At the PBEsol level, In5GaP5Sb in Pmm2 shows a unit cell volume of 309.9 Å³ and a number of formula units Z of 1.
According to MACE-MPA-0 (machine-learned potential), AlPO<sub>2</sub>Se<sub>2</sub> in P1 has a unit cell volume (Z = 1) of 130.0 Å³.
According to PBEsol, Fe<sub>2</sub>CoSn in F-43m has a unit cell volume of 204.7 Å³, a number of atoms in the cell of 16 and a volume per atom of 12.79 Å³.
At the vdW-DF3-opt1 level, GaPSSe<sub>3</sub> in P1 shows a unit cell volume (Z = 1) of 146.4 Å³.
According to r²SCAN+rVV10, BiSnSe3 in R3m has a unit cell volume (hexagonal axes, 15 atoms) of 410.7 Å³ and a volume per atom of 27.38 Å³.
According to CHGNet 0.3.0 (machine-learned potential), ordered Al<sub>0.75</sub>In<sub>0.25</sub>P in P-43m has a unit cell volume of 175.3 Å³, a number of atoms in the cell of 8 and a volume per atom of 21.91 Å³.
At the CHGNet 0.3.0+D3(BJ) (machine-learned potential) level, ZrWO<sub>5</sub> in Cc shows a unit cell volume (28 atoms) of 355.7 Å³.
At the r²SCAN+rVV10 level, BiSBr (bismuth sulfobromide) in P6<sub>3</sub>mc shows a unit cell volume (Z = 2) of 179.0 Å³.
At the PBEsol level, NaSrAu<sub>4</sub> in Imm2 shows a unit cell volume of 270.7 Å³, a number of atoms in the cell of 12 and a volume per atom of 22.56 Å³.
According to AM05, MgAg<sub>2</sub>TiSe<sub>4</sub> in I-4 has a unit cell volume (Z = 2) of 408.6 Å³.
According to r²SCAN, VSe (vanadium monoselenide) in Cmcm has a unit cell volume of 147.7 Å³ and a number of atoms in the cell of 8.
At the r²SCAN+rVV10 level, Pd4InGaAl4 in C2/m shows a unit cell volume of 331.5 Å³, a number of atoms in the cell of 20 and a volume per atom of 16.57 Å³.
At the vdW-DF-cx level, MgCu<sub>2</sub>Ga in P4/mmm shows a unit cell volume (Z = 1) of 57.01 Å³ and a volume per atom of 14.25 Å³.
According to PBE, SnPb<sub>5</sub>Si<sub>2</sub> in P3m1 has a unit cell volume (8 atoms) of 291.2 Å³.
According to PBE, rock-salt calcium selenide has a unit cell volume (8 atoms) of 213.9 Å³.
According to r²SCAN, Sc<sub>3</sub>AgAl<sub>3</sub>Ge<sub>2</sub> in P-62m has a unit cell volume of 161.6 Å³ and a number of formula units Z of 1.
At the LAK level, MgHfAg<sub>2</sub> in Fm-3m shows a unit cell volume (16 atoms) of 312.4 Å³.
At the r²SCAN level, CaIrSn<sub>2</sub> in Cmcm shows a unit cell volume of 357.0 Å³ and a number of formula units Z of 4.
According to r²SCAN, TiNi5Si in P4/mmm has a unit cell volume of 81.97 Å³ and a number of atoms in the cell of 7.
At the r²SCAN level, AlZrTaO<sub>6</sub> in P4<sub>2</sub>nm shows a unit cell volume (18 atoms) of 200.0 Å³.
At the r²SCAN level, Cu5SnO4(BO3)2 in P21/c shows a unit cell volume of 745.9 Å³ and a number of atoms in the cell of 72.
According to PET-MAD-S 1.6 (machine-learned potential), AgCd<sub>2</sub>InS<sub>4</sub> in Pmn2<sub>1</sub> has a unit cell volume (16 atoms) of 400.3 Å³.
At the r²SCAN+rVV10 level, Hf<sub>3</sub>OS<sub>5</sub> in Cm shows a unit cell volume of 385.0 Å³ and a number of atoms in the cell of 18.
At the r²SCAN level, W<sub>3</sub>Cr<sub>5</sub> in Cmm2 shows a unit cell volume of 211.7 Å³, a number of atoms in the cell of 16 and a volume per atom of 13.23 Å³.